Computed values

- HfTaNb2 in P4/mmm: r²SCAN minimum tantalum–niobium bond distance d_min 2.83 angstrom, minimum hafnium–niobium bond distance d_min 3.00 angstrom
- ZnRe2O8 in P-3m1: r2SCAN+rVV10 minimum rhenium–oxygen bond distance d_min 1.71 angstrom, minimum zinc–oxygen bond distance d_min 2.04 angstrom
- Pd2Ag3Au in Cmmm: r²SCAN minimum palladium–silver bond distance d_min 2.82 angstrom, minimum silver–gold bond distance d_min 2.85 angstrom
- Ca3RhIn in Fmmm: r²SCAN shortest In–In distance 2.80 angstrom, minimum calcium–rhodium bond distance d_min 2.88 angstrom
- KPbAsF6 in P3: r2SCAN+rVV10 minimum arsenic–fluorine bond distance d_min 1.81 angstrom, minimum lead–fluorine bond distance d_min 2.32 angstrom, minimum potassium–fluorine bond distance d_min 2.56 angstrom
- BaCoZnP in P4/nmm: r2SCAN+rVV10 minimum cobalt–phosphorus bond distance d_min 2.20 angstrom, shortest Zn–Zn distance 2.67 angstrom, minimum barium–phosphorus bond distance d_min 3.21 angstrom
- Sr3Y(BO3)3 in R-3: r²SCAN minimum boron–oxygen bond distance d_min 1.36 angstrom, minimum yttrium–oxygen bond distance d_min 2.22 angstrom, minimum strontium–oxygen bond distance d_min 2.47 angstrom
- YAg2ScO4 in P-3m1: r²SCAN minimum silver–oxygen bond distance d_min 2.07 angstrom, minimum scandium–oxygen bond distance d_min 2.16 angstrom, minimum yttrium–oxygen bond distance d_min 2.24 angstrom
- C6H10O2S in Pnma: r2SCAN+rVV10 minimum carbon–hydrogen bond distance d_min 1.08 angstrom, shortest C–C distance 1.34 angstrom, minimum oxygen–sulfur bond distance d_min 1.45 angstrom
- Sr4RhPd in C2/c: r²SCAN minimum strontium–rhodium bond distance d_min 3.04 angstrom, minimum strontium–palladium bond distance d_min 3.12 angstrom
- Rb2NiSnBr6 in Fm-3m: r2SCAN+U+rVV10 minimum nickel–bromine bond distance d_min 2.55 angstrom, minimum tin–bromine bond distance d_min 2.87 angstrom, minimum rubidium–bromine bond distance d_min 3.84 angstrom
- Rb3NaTl2Cl6 in C2/m: r2SCAN+rVV10 minimum sodium–chlorine bond distance d_min 2.92 angstrom, minimum thallium–chlorine bond distance d_min 3.17 angstrom, minimum rubidium–chlorine bond distance d_min 3.19 angstrom